Calculated properties

δ-TaN [Fm-3m]
functional: r²SCAN
tensile strain at the peak stress: 12 %
ideal tensile strength along a cube axis: 27.6 GPa